First-principles data

Crystal	Space group	Method	Result
As1 B1 Ba2 Pd6	R-3m, rhombohedral	r2SCAN	unscreened free-carrier plasma energy ħω_p 2.48 eV; first (lowest) plasmon energy 11.24 eV; absorptance averaged over the solar spectrum in the opaque limit 49 %; light transmittance τ$_{v}$ of a 10 nm layer 34 %; bandwidth of hyperbolic dispersion 0.00 eV; mean interband ε″ (800–2500 nm) 27
Co$_{4}$(C$_{2}$O$_{4}$)(PO$_{4}$)$_{2}$·2H$_{2}$O	P2$_{1}$/c, monoclinic	HSE06	largest absolute integrated magnetization in any Co atomic sphere 2.61 μ_B